Simulation summary

formula  space group  case  theory  remark  result
AlCo2GaMn2Pd2  P-4m2  -  r2SCAN+SOC  -  μ₀M_spin 1.12 T
Cd2SeTe  P3m1  (11-20) biaxial strain, ε = +1%  PBEsol  -  volume per atom 31.2 Å3/atom
Mn3FeAsP3  Pm  -  r2SCAN  -  C11 239 GPa; C12 42.1 GPa; C13 52.1 GPa; C22 158 GPa; C23 29.0 GPa; C33 214 GPa
InGaP2(100) [zincblende (110)]/Li3TaO4(001) stack  -  -  r2SCAN+rVV10  -  ideal work of separation 0.598 J/m²; minimum atom–atom distance between film and substrate 2.21 angstrom; dipole-induced potential shift at the interface 0.726 eV
Ca3YS4  Cmmm  -  r2SCAN  -  CIE L* 29; a* (CIELAB colour) -4; CIE b* -15; C*ab 16
Ta-Zr compound Ta3Zr5  P4/mmm  -  AM05  -  volume per atom 20.2 Å3/atom
Cu2MgS2Se2Si  Fmm2  S-on-Se antisite defect, optimal growth conditions for forming the defect  r2SCAN with HSE06 band edges  -  defect formation energy with EF halfway between the VBM and CBM -0.03 eV
ScCu12  I4/mmm  -  r2SCAN  -  spectral position of the reflectivity minimum 480 nm; reflectance at the local minimum of the reflection spectrum 58 %
Y-Ga-Sn compound Y2GaSn  P21/m  -  r2SCAN  -  absorption cross section per unit volume of a small sphere in water from 400 to 700 nm 15 μm²/μm³; absorption cross section per unit volume of a small sphere in water from 700 to 1350 nm 7.8 μm²/μm³
Si5O(PO4)6  R-3  holes  r2SCAN+SOC  The holes are so heavy that they may hop rather than move in bands, which the calculation assumes  thermopower S with 1e+18 carriers/cm³ at 300 K 741 μV/K; thermopower S with 1e+19 carriers/cm³ at 300 K 542 μV/K; thermopower S with 1e+20 carriers/cm³ at 300 K 344 μV/K; thermopower S with 1e+21 carriers/cm³ at 300 K 148 μV/K
amorphous HfO2–ZrO2–La2O3 (64.1 mol% HfO2, 25.4 mol% ZrO2, 10.5 mol% La2O3)  -  -  r2SCAN+rVV10  a learned potential made the glass  density 7.75 g/cm³
AlGaN2(000-1) with a Mg2Y overlayer  -  -  r2SCAN  -  interfacial energy per unit area (γ_int) -0.44 J/m²
CSi2  I-4m2  -  GFN1-xTB (tight binding)  -  volume per atom 14.3 Å3/atom
Ti-Ni-Ga compound Ti4Ni2Ga5  P2/m  -  r2SCAN  -  electric field gradient (EFG) Vzz at nickel nuclei 3.52 ×10²¹ V/m²; quadrupole asymmetry parameter for nickel 0.44; magnitude of the Ni quadrupole coupling constant 13.8 MHz; Ni NQR frequency ν_NQR (highest line) 7.12 MHz
GeNPdSr  P4/nmm  -  r2SCAN  -  TCR at 300 K 0.38 % per K; ρ(77 K) 4.5 uOhm cm; lowest 8 nm nanowire resistivity among the three axes at 300 K 45 uOhm cm; 300 K current-weighted mean free path of conduction electrons 8.9 nm; Drude scattering time τ at 300 K 12 fs; κel at 300 K from the Wiedemann–Franz relation 21 W/(m·K)
AgIn3Se5 (silver indium selenide)  P1  -  r2SCAN+rVV10 and r2SCAN  signs depend on the cell's orientation  piezoelectric coefficient e31 0.04 C m⁻²; piezoelectric coefficient e32 0.06 C m⁻²; piezoelectric coefficient e33 0.05 C m⁻²; piezoelectric coefficient e34 -0.01 C m⁻²; piezoelectric coefficient e35 -0.19 C m⁻²; piezoelectric coefficient e36 -0.13 C m⁻²